Simulation summary

When KNi2AlO6 [P-31m] is calculated with GGA-PBEsol, the cell volume V (Z = 1) is 129.6 Å³. When KCN [R3m] is calculated with r2SCAN meta-GGA, the unit cell volume (hexagonal axes, Z = 3) is 173.7 Å³.